{"formula": "tetragonal Ba1 Ca2 O12 Te2 Zn3", "sg": "I41/acd", "xc": "r²SCAN", "unit cell volume (Z = 8) [Å³]": 2104}
{"formula": "trigonal Mo5 Ta4", "sg": "P-3m1", "xc": "EAM (force field)", "cell volume V (9 atoms) [Å³]": 149.4}
{"formula": "HfGeO4", "sg": "Cmmm", "xc": "r²SCAN", "volume of the unit cell [Å³]": 130.8, "number of atoms in the cell": 12}
{"formula": "tetragonal As4 Be1 Mg1 Pb2", "sg": "I-4", "xc": "PET-MAD-S 1.6 (machine-learned potential)", "volume of the unit cell (Z = 2) [Å³]": 419.2}
{"formula": "orthorhombic Al2 Mg1 Ni1", "sg": "Cmcm", "xc": "LDA", "unit cell volume (16 atoms) [Å³]": 239.9}
{"formula": "monoclinic Ag1 Hf1 O6 Te1", "sg": "C2/c", "xc": "r²SCAN", "unit cell volume (Z = 4) [Å³]": 477.7, "volume per atom [Å³]": 13.27}
{"formula": "orthorhombic Ga1 Sb1 Sr1 Zr1", "sg": "Amm2", "xc": "SevenNet-0 (machine-learned potential)", "remark": "doubtful: it relaxed to a cell whose proportions differ from the given one's by over 8%", "cell volume (Z = 2) [Å³]": 224.2}
{"formula": "hexagonal Cu1 Si1", "sg": "P63/mmc", "xc": "PBEsol+D3(BJ)", "conventional cell volume [Å³]": 64.59, "number of formula units Z": 2}
{"formula": "rhombohedral In1 Lu1 S2", "sg": "R3m", "xc": "r²SCAN+rVV10+SOC", "volume of the conventional unit cell (hexagonal axes, 12 atoms) [Å³]": 289.4}
{"formula": "trigonal S1 Sb2 Se4 Sn2", "sg": "P-3m1", "xc": "HSE06+D3", "cell volume (9 atoms) [Å³]": 227.1}
{"formula": "V6MoFe", "sg": "Pm-3", "xc": "r²SCAN", "unit-cell volume (8 atoms) [Å³]": 105.9, "volume per atom [Å³]": 13.24}
{"formula": "Ba2ZrSnO6", "sg": "P4/mmm", "xc": "rigid-ion Morse (force field)", "conventional cell volume (10 atoms) [Å³]": 144.1}
{"formula": "K2NiF4-type SRO214", "xc": "r²SCAN", "unit-cell volume (Z = 2) [Å³]": 192.1}
{"formula": "monoclinic Rb3 Sc3 Se2 Te4", "sg": "C2/m", "xc": "PET-MAD-S 1.6 (machine-learned potential)", "cell volume (24 atoms) [Å³]": 768.2}
{"formula": "Pt3Cd", "sg": "Pm-3m", "xc": "GGA-PBEsol", "unit-cell volume [Å³]": 62.88, "number of formula units Z": 1, "volume per atom [Å³]": 15.72}
{"formula": "monoclinic O9 Si2 V2", "sg": "Cm", "xc": "r²SCAN", "unit cell volume [Å³]": 485.9, "number of atoms in the cell": 26}
{"formula": "Pb2ZrNbO6", "sg": "R3m", "xc": "GGA-PBEsol", "unit-cell volume (hexagonal axes) [Å³]": 414.9, "number of atoms in the cell": 30, "volume per atom [Å³]": 13.83}
{"formula": "TaMnP", "sg": "Pnma", "xc": "r²SCAN", "cell volume V [Å³]": 158.9, "number of atoms in the cell": 12, "volume per atom [Å³]": 13.24}
{"formula": "tetragonal In1 Ti3", "sg": "I4/mmm", "xc": "r²SCAN", "unit-cell volume [Å³]": 144.0, "number of formula units Z": 2}
{"formula": "orthorhombic Mg1 O4 Sc2", "sg": "Cmce", "xc": "SevenNet-l3i5 (machine-learned potential)", "unit-cell volume (Z = 4) [Å³]": 331.0}
{"formula": "hexagonal Ge5 Sn1", "sg": "P-62m", "xc": "MACE-MPA-0 (machine-learned potential)", "volume of the conventional unit cell [Å³]": 303.0, "number of atoms in the cell": 12}
{"formula": "monoclinic Fe1 Ni7", "sg": "C2/m", "xc": "EAM (force field)", "unit-cell volume (Z = 2) [Å³]": 175.6, "volume per atom [Å³]": 10.98}
{"formula": "tetragonal Nb2 W3", "sg": "I4/mmm", "xc": "GGA-PBEsol", "unit-cell volume (10 atoms) [Å³]": 163.0}
{"formula": "Hf4Ge7MoF32", "sg": "Pm", "xc": "r²SCAN+rVV10", "conventional cell volume [Å³]": 680.2, "number of atoms in the cell": 44}
{"formula": "trigonal Al2 Fe3 Sn1", "sg": "P-3m1", "xc": "WC", "unit cell volume [Å³]": 75.83, "number of formula units Z": 1}
{"formula": "tetragonal Cu6 Pd1 Pt1", "sg": "P4/mmm", "xc": "r²SCAN", "cell volume V (Z = 1) [Å³]": 99.57}
{"formula": "monoclinic Cd7 Hg24 Mo1 Se32", "sg": "Cm", "xc": "r²SCAN+rVV10", "volume of the unit cell [Å³]": 3697, "number of atoms in the cell": 128}
{"formula": "tetragonal B2 Co2 La1", "sg": "I4/mmm", "xc": "optB88-vdW", "unit cell volume (Z = 2) [Å³]": 132.5}
{"formula": "trigonal As2 In3 P1", "sg": "P3m1", "xc": "r²SCAN", "unit cell volume [Å³]": 165.3, "number of atoms in the cell": 6, "volume per atom [Å³]": 27.56}
{"formula": "tetragonal Ba3 O9 Ta1 Ti2", "sg": "P4/mmm", "xc": "MACE-MPA-0 (machine-learned potential)", "unit cell volume [Å³]": 204.8, "number of atoms in the cell": 15}
{"formula": "La3Ir2Ge4", "sg": "C2/m", "xc": "r²SCAN", "cell volume [Å³]": 402.5, "number of atoms in the cell": 18}
{"formula": "Co5Al7", "sg": "Amm2", "xc": "EAM (force field)", "volume of the unit cell [Å³]": 341.5, "number of atoms in the cell": 24}